compound, symmetry, functional, result
monoclinic SrFeGe2, "P21/m, No. 11", r2SCAN, energy above hull 121 meV/atom; cohesive energy 3.87 eV/atom; states at Fermi level 0.46 per eV per atom; unenhanced Sommerfeld coefficient 4.28 mJ/(mol K²); density 5.71 g/cm³
tetragonal CaScAs, "I4/mmm, No. 139", r2SCAN, energy above hull 14 meV/atom; cohesive energy 4.12 eV/atom; states at Fermi level 0.47 per eV per atom; unenhanced Sommerfeld coefficient 3.33 mJ/(mol K²); density 3.72 g/cm³
monoclinic Y2Sc4C3Bi3, "C2/c, No. 15", r2SCAN, energy above hull 77 meV/atom; cohesive energy 5.26 eV/atom; states at Fermi level 0.31 per eV per atom; unenhanced Sommerfeld coefficient 8.8 mJ/(mol K²); density 7.02 g/cm³; formation energy with spin-orbit coupling -0.743 eV/atom
LaMgNi2Ga2, P-3m1, r2SCAN, energy above hull 28 meV/atom; cohesive energy 3.93 eV/atom; states at Fermi level 0.55 per eV per atom; unenhanced Sommerfeld coefficient 7.80 mJ/(mol K²); density 6.46 g/cm³
monoclinic Hf2PdSi2, "C2/m, No. 12", r2SCAN, energy above hull 41 meV/atom; cohesive energy 6.12 eV/atom; states at Fermi level 0.39 per eV per atom; unenhanced Sommerfeld coefficient 4.55 mJ/(mol K²); density 10.42 g/cm³; formation energy with spin-orbit coupling -0.888 eV/atom
tetragonal La2Ir3AgAs4, "P-4m2, No. 115", r2SCAN, energy above hull 78 meV/atom; cohesive energy 5.18 eV/atom; states at Fermi level 0.46 per eV per atom; unenhanced Sommerfeld coefficient 10.8 mJ/(mol K²); density 10.82 g/cm³; formation energy with spin-orbit coupling -0.815 eV/atom
orthorhombic Sc2RhPd5, "Pbam, No. 55", r2SCAN, energy above hull 37 meV/atom; cohesive energy 5.04 eV/atom; states at Fermi level 0.80 per eV per atom; unenhanced Sommerfeld coefficient 15.12 mJ/(mol K²); density 9.68 g/cm³
Pd5PtIn2, Pbam, r2SCAN, energy above hull 23 meV/atom; cohesive energy 4.34 eV/atom; states at Fermi level 0.75 per eV per atom; unenhanced Sommerfeld coefficient 14.16 mJ/(mol K²); density 12.4 g/cm³; formation energy with spin-orbit coupling -0.461 eV/atom
cubic MgRuRhSn, "F-43m, No. 216", r2SCAN, energy above hull 0.0 meV/atom; cohesive energy 4.62 eV/atom; states at Fermi level 0.30 per eV per atom; unenhanced Sommerfeld coefficient 2.84 mJ/(mol K²); density 9.32 g/cm³; formation energy with spin-orbit coupling -0.434 eV/atom
Y3Pt4Zn2, C2/m, r2SCAN, energy above hull 47 meV/atom; cohesive energy 5.30 eV/atom; states at Fermi level 0.53 per eV per atom; unenhanced Sommerfeld coefficient 11.34 mJ/(mol K²); density 10.92 g/cm³; formation energy with spin-orbit coupling -1.039 eV/atom
tetragonal NaCdZnF6, "P42nm, No. 102", r2SCAN, energy above hull 42 meV/atom; cohesive energy 3.33 eV/atom; states at Fermi level 0.29 per eV per atom; unenhanced Sommerfeld coefficient 6.12 mJ/(mol K²); density 4.37 g/cm³
Ni2RhZn4, I4/mmm, r2SCAN, energy above hull 57 meV/atom; cohesive energy 3.22 eV/atom; states at Fermi level 0.37 per eV per atom; unenhanced Sommerfeld coefficient 6.16 mJ/(mol K²); density 8.41 g/cm³
monoclinic Sr2AuZn2, "C2/m, No. 12", r2SCAN, energy above hull 26 meV/atom; cohesive energy 2.44 eV/atom; states at Fermi level 0.58 per eV per atom; unenhanced Sommerfeld coefficient 6.85 mJ/(mol K²); density 6.07 g/cm³; formation energy with spin-orbit coupling -0.458 eV/atom
VNi2Ir2, C2/m, r2SCAN, energy above hull 98 meV/atom; cohesive energy 5.90 eV/atom; states at Fermi level 1.27 per eV per atom; unenhanced Sommerfeld coefficient 15.00 mJ/(mol K²); density 14.69 g/cm³; formation energy with spin-orbit coupling -0.265 eV/atom
Ca2Cu4GeP3, P-4m2, r2SCAN, energy above hull 43 meV/atom; cohesive energy 3.98 eV/atom; states at Fermi level 0.31 per eV per atom; unenhanced Sommerfeld coefficient 7.2 mJ/(mol K²); density 5.19 g/cm³
hexagonal Hf6PdTe2, "P-62m, No. 189", r2SCAN, energy above hull 60 meV/atom; cohesive energy 5.70 eV/atom; states at Fermi level 0.47 per eV per atom; unenhanced Sommerfeld coefficient 9.99 mJ/(mol K²); density 12.56 g/cm³; formation energy with spin-orbit coupling -0.496 eV/atom
tetragonal Ba5MgGa2, "I4/mcm, No. 140", r2SCAN, energy above hull 20 meV/atom; cohesive energy 2.45 eV/atom; states at Fermi level 0.74 per eV per atom; unenhanced Sommerfeld coefficient 13.92 mJ/(mol K²); density 3.97 g/cm³
monoclinic VMn6Ga3, "P21/m, No. 11", r2SCAN, energy above hull 47 meV/atom; cohesive energy 3.45 eV/atom; states at Fermi level 0.52 per eV per atom; unenhanced Sommerfeld coefficient 12.3 mJ/(mol K²); density 6.81 g/cm³
monoclinic Ba4Pd2Zn, "Cm, No. 8", r2SCAN, energy above hull 65 meV/atom; cohesive energy 2.93 eV/atom; states at Fermi level 0.60 per eV per atom; unenhanced Sommerfeld coefficient 9.80 mJ/(mol K²); density 5.23 g/cm³
triclinic MnRu2Rh9, "P-1, No. 2", r2SCAN, energy above hull 45 meV/atom; cohesive energy 5.44 eV/atom; states at Fermi level 1.11 per eV per atom; unenhanced Sommerfeld coefficient 31.4 mJ/(mol K²); density 11.97 g/cm³
Ni3Rh3Ga, R-3, r2SCAN, energy above hull 95 meV/atom; cohesive energy 4.87 eV/atom; states at Fermi level 0.96 per eV per atom; unenhanced Sommerfeld coefficient 15.82 mJ/(mol K²); density 10.5 g/cm³
Zr2FeCu, P4/mmm, r2SCAN, energy above hull 88 meV/atom; cohesive energy 5.06 eV/atom; states at Fermi level 0.82 per eV per atom; unenhanced Sommerfeld coefficient 7.76 mJ/(mol K²); density 7.39 g/cm³
hexagonal Ba3Ga2Al3, "P63/mmc, No. 194", r2SCAN, energy above hull 0.0 meV/atom; cohesive energy 3.25 eV/atom; states at Fermi level 0.43 per eV per atom; unenhanced Sommerfeld coefficient 8.16 mJ/(mol K²); density 4.66 g/cm³
triclinic Pd4Cu5Al, "P-1, No. 2", r2SCAN, energy above hull 30 meV/atom; cohesive energy 4.26 eV/atom; states at Fermi level 0.26 per eV per atom; unenhanced Sommerfeld coefficient 6.1 mJ/(mol K²); density 9.80 g/cm³
hexagonal Mg6CoSn2, "P-62m, No. 189", r2SCAN, energy above hull 125 meV/atom; cohesive energy 2.44 eV/atom; states at Fermi level 0.47 per eV per atom; unenhanced Sommerfeld coefficient 9.90 mJ/(mol K²); density 3.91 g/cm³; formation energy with spin-orbit coupling -0.049 eV/atom
orthorhombic Ca2Zn2Sn3, "Cmcm, No. 63", r2SCAN, energy above hull 81 meV/atom; cohesive energy 2.84 eV/atom; states at Fermi level 0.26 per eV per atom; unenhanced Sommerfeld coefficient 4.34 mJ/(mol K²); density 5.41 g/cm³; formation energy with spin-orbit coupling -0.426 eV/atom
orthorhombic Mg6Cu2Al, "Immm, No. 71", r2SCAN, energy above hull 82 meV/atom; cohesive energy 2.45 eV/atom; states at Fermi level 0.31 per eV per atom; unenhanced Sommerfeld coefficient 6.57 mJ/(mol K²); density 2.91 g/cm³
monoclinic Zr2Pd2Zn3, "C2/m, No. 12", r2SCAN, energy above hull 19 meV/atom; cohesive energy 3.97 eV/atom; states at Fermi level 0.54 per eV per atom; unenhanced Sommerfeld coefficient 8.96 mJ/(mol K²); density 8.37 g/cm³
orthorhombic Sc6Mg5Bi, "Cmmm, No. 65", r2SCAN, energy above hull 34 meV/atom; cohesive energy 3.08 eV/atom; states at Fermi level 0.75 per eV per atom; unenhanced Sommerfeld coefficient 21.2 mJ/(mol K²); density 3.58 g/cm³; formation energy with spin-orbit coupling -0.151 eV/atom
Y6Se2S3, R-3m, r2SCAN, energy above hull 11 meV/atom; cohesive energy 5.48 eV/atom; states at Fermi level 0.51 per eV per atom; unenhanced Sommerfeld coefficient 13.2 mJ/(mol K²); density 5.05 g/cm³
orthorhombic Ca2ZnBi2, "Ibam, No. 72", r²SCAN+rVV10, energy above hull 21 meV/atom; cohesive energy 3.01 eV/atom; states at Fermi level 0.07 per eV per atom; unenhanced Sommerfeld coefficient 0.80 mJ/(mol K²); density 6.35 g/cm³; formation energy with spin-orbit coupling -0.753 eV/atom
Ba3Sr6Mg, P21/m, r2SCAN, energy above hull 34 meV/atom; cohesive energy 1.85 eV/atom; states at Fermi level 0.71 per eV per atom; unenhanced Sommerfeld coefficient 16.6 mJ/(mol K²); density 2.80 g/cm³